| formula | space group | method | Re(ε) at 633 nm | imaginary permittivity ε″ at 633 nm |
|---|---|---|---|---|
| Sr$_{2}$Au$_{7}$In$_{2}$ | C2/m, No. 12 | DFT-r2SCAN | -12 | 12 |
| YCr$_{2}$Si$_{2}$ | I4/mmm, No. 139 | DFT-r2SCAN | 12 | 28 |
| Ba$_{2}$Ir$_{2}$ZnSn$_{3}$ | Cm, No. 8 | DFT-r2SCAN | -1.0 | 11 |
| MnFe$_{15}$ | Pm-3m, No. 221 | DFT-r2SCAN | -5.9 | 19 |
| YPtSn$_{3}$ | Cmmm, No. 65 | DFT-r2SCAN | 2.9 | 24 |
| Sc$_{2}$Zn$_{2}$In | Cmmm, No. 65 | DFT-r2SCAN | -1.2 | 14 |
| CaPdAuGe$_{2}$ | I-4m2, No. 119 | DFT-r2SCAN | -2.5 | 10 |
| PdRh$_{3}$Te$_{6}$ | R3, No. 146 | DFT-r2SCAN | 5.4 | 20 |
| Y$_{2}$Pt$_{4}$Al$_{3}$ | Cmce, No. 64 | DFT-r2SCAN | -1.4 | 17 |
| Ca$_{2}$Sc$_{3}$S$_{6}$ | C2/m, No. 12 | DFT-r2SCAN | 4.8 | 0.33 |
| NbW$_{2}$ | P-3m1, No. 164 | DFT-r2SCAN | -3.9 | 23 |
| Ba$_{2}$Pd$_{2}$As | C2/m, No. 12 | r²SCAN+rVV10 | 5.5 | 9.9 |
| Ti$_{2}$RhIn | P4/mmm, No. 123 | DFT-r2SCAN | 1.9 | 24 |
| MoIrZn$_{2}$ | P4mm, No. 99 | DFT-r2SCAN | 18 | 27 |
| DyRuAsO | P4/nmm | DFT-r2SCAN | 17 | 13 |
| ScAu$_{2}$Zn$_{2}$Ga | P-3m1, No. 164 | DFT-r2SCAN | -12 | 21 |
| Ca$_{2}$Cu$_{2}$Zn$_{15}$ | R-3m, No. 166 | DFT-r2SCAN | -12 | 19 |
| Ca$_{2}$MgRh$_{4}$As$_{3}$ | P-4m2, No. 115 | DFT-r2SCAN | -2.1 | 17 |
| CaHf2Ir3 | P4/mmm | DFT-r2SCAN | -5.5 | 14 |
| Ba$_{2}$Mg$_{4}$Ge$_{3}$Si | P-4m2, No. 115 | DFT-r2SCAN | 10 | 9.6 |
| Ta$_{3}$Nb$_{3}$Pd$_{2}$ | C2/m, No. 12 | DFT-r2SCAN | -8.4 | 29 |
| MgHfAs$_{2}$ | R-3m, No. 166 | DFT-r2SCAN | -4.0 | 20 |
| Sr$_{4}$Pd | I4/mmm, No. 139 | r²SCAN+rVV10 | -8.1 | 6.8 |
| Cu$_{3}$AuAl$_{2}$ | C2/m, No. 12 | DFT-r2SCAN | -12 | 19 |
| ScZnSn$_{2}$ | P4/mmm, No. 123 | DFT-r2SCAN | -13 | 23 |
| ScCu$_{4}$Si$_{2}$ | P4$_{2}$/mnm, No. 136 | DFT-r2SCAN | -1.1 | 13 |
| Ba$_{3}$Zn$_{3}$Ga$_{2}$ | Cmcm, No. 63 | DFT-r2SCAN | 1.9 | 12 |
| Ca$_{2}$Zn$_{5}$Al | Cmcm, No. 63 | DFT-r2SCAN | -11 | 14 |
| Ni$_{3}$Cu$_{3}$Zn$_{2}$B | P-62m, No. 189 | DFT-r2SCAN | 1.4 | 26 |
| LaAu$_{3}$Si | I4mm, No. 107 | DFT-r2SCAN | -8.9 | 12 |
| LaYBi | I4/mmm, No. 139 | r²SCAN+rVV10 | 3.2 | 13 |
| YRh$_{2}$In$_{2}$ | P2$_{1}$/m, No. 11 | DFT-r2SCAN | -2.4 | 16 |